| compound | symmetry | system | theory | remark | result |
|---|---|---|---|---|---|
| La3Os2O10 | C2/m | - | r²SCAN | - | Os–O nearest-neighbor distance 1.90 Å; La–O nearest-neighbor distance 2.41 Å |
| Ta<sub>2</sub>WMoN<sub>4</sub> | No. 25 | - | HSE | - | theoretical bandgap energy 0.0 eV |
| LaZn<sub>4</sub>Ga<sub>2</sub> | No. 65 | - | r²SCAN | - | magnitude of the Ga quadrupole coupling constant 16.6 MHz; highest NQR transition frequency for Ga 8.37 MHz |
| Cs6OSe2 | P-3m1 | - | r²SCAN | - | average high-frequency dielectric constant 3.949; directionally averaged long-wavelength refractive index 1.987; birefringence n<sub>∥</sub> − n<sub>⊥</sub> relative to the optic axis 0.011 |
| CaPdBN | P4/nmm | holes | r²SCAN with spin–orbit coupling | The undoped crystal's own electrons and holes change the coefficient by 10 μV/K or more up to 10²⁰ per cm³ at 300 K, up to 10²¹ at 600 K and up to 10²¹ at 900 K, and the second set's often at heavier doping and lower temperature too. Those values, of which some even have their sign reversed, hang on the overlap, and on giving electrons and holes the same relaxation time. r2SCAN can close a real gap. HSE06 gives these bands no gap | absolute Seebeck coefficient S(T = 600 K) at doping level N = 1e+18 cm⁻³ -8 μV K⁻¹; absolute Seebeck coefficient S(T = 600 K) at doping level N = 1e+19 cm⁻³ -7 μV K⁻¹; absolute Seebeck coefficient S(T = 600 K) at doping level N = 1e+20 cm⁻³ 3 μV K⁻¹; absolute Seebeck coefficient S(T = 600 K) at doping level N = 1e+21 cm⁻³ 55 μV K⁻¹ |
| Mo0.75W0.25Te2 on MoSe2 | - | - | r²SCAN+rVV10 | - | areal binding energy 17.3 meV/Å^2; interface spacing 3.70 Å; interface dipole (ID) -0.0726 eV |
| Sr<sub>3</sub>As<sub>4</sub> | No. 43 | - | r²SCAN | signs depend on the cell's orientation | NLO coefficient d31 34.2 pm/V; NLO coefficient d33 23.9 pm/V; NLO coefficient d32 19.8 pm/V |
| In<sub>2</sub>AlNAs<sub>2</sub> | No. 119 | - | PET-OMAD-S (machine-learned potential) | - | lowest zone-center optical phonon frequency (negative if imaginary) 63.35 cm^-1 |
| Y<sub>2</sub>Si<sub>4</sub>CN<sub>6</sub> | No. 14 | calculated at 600 K | r²SCAN | - | single-grain lattice thermal conductivity κ<sub>l</sub> (a axis, 100 nm grain) 2.2 W/(m·K); intragrain lattice thermal conductivity along b for a grain size of 100 nm 1.7 W/(m·K); κ<sub>L</sub> along c in a single 100 nm grain 2.2 W/(m·K) |
| K<sub>2</sub>BiUO<sub>6</sub> | No. 83 | - | r²SCAN | - | mean atomic volume 16 A^3/atom |
| Al<sub>7</sub>BN<sub>8</sub> | No. 8 | N<sub>B</sub> center | r²SCAN with HSE06 band edges | - | (−/2−) double acceptor level above the valence band 3.65 eV; (−/2−) double acceptor level below the conduction band 1.44 eV |
| HfZr<sub>2</sub>Ir<sub>2</sub>In<sub>3</sub> | No. 38 | - | r²SCAN | - | elastic stiffness constant C<sub>44</sub> 57.6 GPa; elastic stiffness constant C<sub>55</sub> 79.8 GPa; elastic stiffness constant C<sub>66</sub> 83.4 GPa |
| CaBiO<sub>3</sub> | No. 146 | - | r²SCAN | - | elastic stiffness constant C<sub>11</sub> 178 GPa; elastic stiffness constant C<sub>12</sub> 94.2 GPa; elastic stiffness constant C<sub>13</sub> 62.9 GPa; elastic stiffness constant C<sub>33</sub> 119 GPa; elastic stiffness constant C<sub>44</sub> 50.3 GPa; elastic stiffness constant C<sub>14</sub> -3.0 GPa |
| TiCo<sub>2</sub>Sn | No. 123 | under biaxial strain of +1% in the (001) plane, other dimensions fixed | r²SCAN | - | lowest zone-center optical phonon frequency (negative if imaginary) 128.9 cm^-1 |
| MgSb<sub>2</sub>S<sub>4</sub> | No. 12 | - | r²SCAN+rVV10 | - | percent change in lattice parameter a per 1% change in volume 0.42; percent change in lattice parameter b per 1% change in volume 0.10; per cent change in c-axis length for a unit-cell volume change of 1 per cent 0.54 |
| Zr<sub>2</sub>NiAs<sub>2</sub> | No. 194 | negative charge carriers (e⁻) | r²SCAN with spin–orbit coupling | The undoped crystal's own electrons and holes change the coefficient by 10 μV/K or more up to 10²¹ per cm³ at 300 K, up to 10²¹ at 600 K and up to 10²¹ at 900 K, and the second set's often at heavier doping and lower temperature too. Those values hang on the overlap, and on giving electrons and holes the same relaxation time. r2SCAN can close a real gap. HSE06 gives these bands no gap | absolute Seebeck coefficient S(T = 600 K) at doping level N = 1e+18 cm⁻³ -31 μV K⁻¹; absolute Seebeck coefficient S(T = 600 K) at doping level N = 1e+19 cm⁻³ -31 μV K⁻¹; absolute Seebeck coefficient S(T = 600 K) at doping level N = 1e+20 cm⁻³ -32 μV K⁻¹; absolute Seebeck coefficient S(T = 600 K) at doping level N = 1e+21 cm⁻³ -40 μV K⁻¹ |
| potassium hexafluorophosphate | No. 148 | positive charge carriers (holes) | HSE06 with spin–orbit coupling | The holes are so heavy that they may hop rather than move in bands, which the calculation assumes | absolute Seebeck coefficient S(T = 600 K) at doping level N = 1e+18 cm⁻³ 836 μV K⁻¹; absolute Seebeck coefficient S(T = 600 K) at doping level N = 1e+19 cm⁻³ 638 μV K⁻¹; absolute Seebeck coefficient S(T = 600 K) at doping level N = 1e+20 cm⁻³ 440 μV K⁻¹; absolute Seebeck coefficient S(T = 600 K) at doping level N = 1e+21 cm⁻³ 245 μV K⁻¹ |
| ZrCu<sub>2</sub>Zn | No. 225 | (110)-oriented surface, film thickness 6.5 Å | HSE12s | - | DOS within ~0.2 eV of E<sub>F</sub> 0.577 states/eV per atom |
| ZrNb<sub>2</sub>Co<sub>9</sub> | No. 166 | - | r²SCAN | - | first-neighbor distance r(Co–Co) 2.37 Å; Zr–Co nearest-neighbor distance 2.75 Å; Nb–Co nearest-neighbor distance 2.76 Å |
| chalcopyrite MgSnSb<sub>2</sub> | - | O<sub>Sb</sub> center | r²SCAN+rVV10 with HSE06 band edges | - | (+/0) donor level above the valence band 0.18 eV; (+/0) donor level below the conduction band 0.85 eV; (0/−) acceptor level above the valence band 0.33 eV; (0/−) acceptor level below the conduction band 0.70 eV |
| niobium pentoxide | No. 5 | (001)-oriented surface, terminated by O over Nb | r²SCAN | - | surface energy γ 0.4 J/m^2 |
| CaNbB<sub>4</sub> | No. 191 | (11-20)-oriented surface, film thickness 4.6 Å | PBEsol+DMFT | - | theoretical bandgap energy 0.0 eV |
| Ag5TeSe6 | C2/m | - | r²SCAN | - | theoretical bandgap energy 0.0 eV |
| Hg<sub>2</sub>ZnS<sub>3</sub> | No. 9 | temperature: 300 | r²SCAN+rVV10 | - | lattice thermal conductivity along the most conductive direction at 300 K (BTE, r2SCAN) 0.68 W/(m·K); κ<sub>L</sub> (avg., isotopically pure, 300 K, r2SCAN-BTE) 0.51 W/(m·K); τ<sub>4ph</sub>⁻¹/τ<sub>tot</sub>⁻¹ for heat-carrying modes (r2SCAN-BTE, T = 300 K) 35.7 %; phonon mean free path at which the normalized cumulative κ<sub>L</sub> reaches 0.5 (BTE with r2SCAN, T = 300 K) 5.1 nm; lattice thermal conductivity κ<sub>a</sub> at 300 K from r2SCAN BTE calculations 0.45 W/(m·K); lattice contribution to the thermal conductivity along b at 300 K (Boltzmann transport, r2SCAN meta-GGA) 0.39 W/(m·K) |
| K<sub>2</sub>ReCl<sub>5</sub>F | No. 107 | - | r²SCAN+rVV10 | - | magnitude of the Re quadrupole coupling constant 545 MHz; highest NQR transition frequency for Re 163 MHz; electric field gradient V<sub>zz</sub> at F 10.7 ×10²¹ V/m²; fluorine electric field gradient (EFG) asymmetry parameter 0.00 |
| tantalum trialuminide | No. 59 | - | r²SCAN | - | average Bader charge of Ta -1.29 e; average Bader charge of Al 0.43 e |
| C<sub>24</sub>H<sub>20</sub>AsI | No. 82 | - | r²SCAN+rVV10 | - | average Bader charge of C -0.09 e; average Bader charge of H 0.08 e; average Bader charge of As 1.46 e; average Bader charge of I -0.77 e |
| Ba<sub>8</sub>Bi<sub>5</sub>S | No. 82 | - | r²SCAN+rVV10 | - | E<sub>form</sub> -1.3 eV atom⁻¹ |
| YPd2Bi | Pm-3m | - | r²SCAN | doubtful | DOS within ~0.4 eV of E<sub>F</sub> 0.340 states/eV per atom |
| Ca<sub>3</sub>Pt<sub>8</sub>Ga | No. 160 | - | r²SCAN | - | bare conduction-electron plasma energy E<sub>p</sub> 3.83 eV; unscreened plasma energy (minimum over polarisation directions) 3.64 eV; percentage of solar radiation absorbed by an opaque slab 40 %; daylight transmission at 10 nm thickness 21 %; width of the photon-energy range with hyperbolic dispersion 0.00 eV; interband ε<sub>2</sub> averaged over 800–2500 nm 36 |
| Cd<sub>2</sub>ZnHgTe<sub>4</sub> | No. 25 | - | MACE-MPA-0 (machine-learned potential) | - | Debye temperature from elastic constants 157.5 K |
| orthorhombic zirconium tungsten phosphate | - | H<sub>i</sub> center | r²SCAN with HSE06 band edges | - | unpaired-electron count n<sub>unp</sub> at a net charge of +1 0.00; unpaired-electron count n<sub>unp</sub> at a net charge of 0 1; unpaired-electron count n<sub>unp</sub> at a net charge of -1 0.00 |